We ran r²SCAN shifted to the HSE06 gap on Zn4V2O9 [P-3c1] and found that its refractive index for 589 nm light polarised normal to the c axis is 2.60 and its index of refraction for c-polarized light (589 nm) is 2.40.

We ran r²SCAN+rVV10 on CH6MnN10 [P21/c] and found that its ΔEf is 0.04 eV atom⁻¹.

When amorphous Sb53Te22S18Se7 is calculated with r²SCAN+rVV10 (remark: a learned potential made the glass), the mass per unit volume is 5.47 g/cm^3.

When ThGeO4 [I41/amd] is calculated with DFT (r2SCAN), the electron Fröhlich parameter αe is 2.17, the Eb (electron polaron) is 146 meV, the effective mass of the electron polaron is 0.84 m₀, the Fröhlich electron-phonon coupling parameter for holes is 3.97, the polaron binding energy for holes is 276 meV and the average LO phonon energy is 65 meV.

When the (0 1 1) surface plane of Li(O2)4 [P2/m] (terminated by O over O, O and Li and, on the other side, terminated by O over O, O, O, O and Li) is calculated with r²SCAN+rVV10, the average isotropic surface stress (positive = tensile) is 0.1 N/m.

We ran DFT (r2SCAN) on HfNb3V8 [P3m1] and found that its unscreened Drude plasma energy is 2.58 eV, its minimum unscreened ħω_p over polarizations is 2.45 eV, its energy of the lowest plasmon mode is 10.09 eV, its quasi-static Q_LSPR (−ε1/ε2) at 633 nm is 0.00, its opaque-surface solar absorptance α_sol is 36 % and its visible light transmittance of a 10 nm film is 11 %.

When LaMg2Cu2Sn2 [R-3m] is calculated with DFT (r2SCAN), the plasma frequency is 3.67 eV, the Fermi velocity vF (rms) is 6.99 ×10⁵ m/s, the ρλ is 26.0 ×10⁻¹⁶ Ω m², the plasma frequency along the direction where it is lowest is 3.23 eV, the max. plasma freq. is 3.87 eV and the ρλ product along the best axis is 23.5 ×10⁻¹⁶ Ω m².

When TeO3 [R-3c] is calculated with PBEsol+D3(BJ), the theoretical direct band gap is 1.516 eV.

When CsKCl6 [P2/m] is calculated with r²SCAN+rVV10, the Cs 5p electron count per atom (filled states) is 6.0, the normalized first moment of the occupied Cs 5p projected density of states about the VBM is -6.06 eV, the K 3p electron count per atom (filled states) is 6.0, the normalized first moment of the occupied K 3p projected density of states about the VBM is -11.80 eV, the Cl 3p electron count per atom (filled states) is 5.3 and the normalized first moment of the occupied Cl 3p projected density of states about the VBM is -1.64 eV.

We ran r²SCAN+rVV10 on C4H3Cl2NS [P21/c] and found that its EFG Vzz (N) is -8.19 ×10²¹ V/m², its electric field gradient asymmetry η at the nitrogen nucleus is 0.02, its magnitude of the N quadrupole coupling constant is 4.05 MHz, its max. NQR freq. (N) is 3.05 MHz, its EFG Vzz (S) is 16.2 ×10²¹ V/m² and its electric field gradient asymmetry η at the sulfur nucleus is 0.58.

We ran r²SCAN+rVV10 on a film of I4/mmm Pt2Si(112) on Fm-3m ZrN(100) and found that its W_sep is 2.37 J/m^2, its minimum distance across the interface d_min is 2.78 angstrom and its interfacial contact potential is 3.21 eV.

When Zr2NiPdSn2 [Pm] is calculated with DFT (r2SCAN), the electron effective mass m* is 0.66 m₀.

When CaY2Au [Cmcm] is calculated with DFT (r2SCAN), the EFG Vzz (Ca) is -1.27 ×10²¹ V/m², the electric field gradient asymmetry η at the calcium nucleus is 0.44, the magnitude of the Ca quadrupole coupling constant is 1.25 MHz, the max. NQR freq. (Ca) is 0.263 MHz, the EFG Vzz (Y) is 1.52 ×10²¹ V/m² and the electric field gradient asymmetry η at the yttrium nucleus is 0.24.

When Al2AsP [R3m] is calculated with perturbation theory (r²SCAN), the ε_inf specified in the AMSET settings is 7.8.

When LiCeOTe [P4/nmm] is calculated with r²SCAN shifted to the HSE06 gap, the photon energy at which the direct absorption coefficient reaches 1 μm⁻¹ is 3.11 eV, the theoretical onset energy in excess of the band gap Eg is 0.30 eV, the photon energy at which the direct absorption coefficient reaches 10 μm⁻¹ is 5.13 eV, the α at 589 nm (direct transitions only) is 0.00 per μm and the ideal solar cell efficiency η (thickness L = 0.5 μm, direct absorption) is 2.6 %.

We ran hybrid DFT (HSE06) on BaY4Si5O17 [P21/m] and found that its theoretical band gap is 6.64 eV.

When Sc4TeS2 [R-3m] is calculated with r²SCAN+rVV10, from the optical spectrum, the ħω_p (Drude) is 2.33 eV.

When BaThN2 [P63/mmc] is calculated with DFT (r2SCAN), the bulk modulus is 114 GPa.

We ran r²SCAN+rVV10 on Sb5Se [Imm2] and found that its closest Sb–Se contact distance is 2.60 angstrom and its Sb–Sb nearest-neighbor distance is 2.91 angstrom.

When Zn3Cd2In2S8 [F222] (biaxially strained by -3.6% in the (001) plane, cell otherwise fixed) is calculated with PET-OMat-S+D3(BJ) (machine-learned potential), the frequency of the lowest Γ-point optical mode (negative values denote imaginary frequencies) is 32.26 cm-1.

We ran r²SCAN shifted to the HSE06 gap on Bi2PdO5 [Pnma] and found that its refractive index along the a axis at 589 nm is 2.83, its refractive index nb at 589 nm is 2.33 and its index of refraction for c-polarized light (589 nm) is 2.79.

We ran r²SCAN+rVV10 on La3AuSnSe7 [P63] and found that its elastic stiffness C11 is 98.4 GPa, its elastic stiffness C12 is 33.7 GPa, its elastic stiffness C13 is 41.2 GPa, its elastic stiffness C33 is 84.4 GPa and its elastic stiffness C44 is 28.9 GPa.

We ran r²SCAN+U on TlCrPuO6 [P-31c] and found that its Pu 6d electron count per atom (filled states) is 1.5, its normalized first moment of the occupied Pu 6d projected density of states about the VBM is -4.32 eV, its Pu 5f electron count per atom (filled states) is 4.7, its normalized first moment of the occupied Pu 5f projected density of states about the VBM is -2.30 eV, its O 2p electron count per atom (filled states) is 4.7 and its normalized first moment of the occupied O 2p projected density of states about the VBM is -3.25 eV.

We ran DFT (r2SCAN) on La2RhPd3Ge4 [P-4m2] and found that its elastic stiffness C11 is 178 GPa, its elastic stiffness C12 is 71.9 GPa, its elastic stiffness C13 is 109 GPa, its elastic stiffness C33 is 160 GPa, its elastic stiffness C44 is 53.8 GPa and its elastic stiffness C66 is 9.9 GPa.